Simulation summary

## GaPd2Te (P21/c)
DFT-r2SCAN results
shear modulus: 31 GPa
Young's modulus: 84 GPa